r2SCAN with HSE06 band edges run on Ga2AsP (001)–palladium interface (remark: this method failed a lab check: a barrier's change between two contacts on one III–V crystal; this method failed a lab check: a barrier's change between two nitrides or other such compounds on Si or Ge) finished: n-SBH = 1.20 eV, p-SBH = 0.609 eV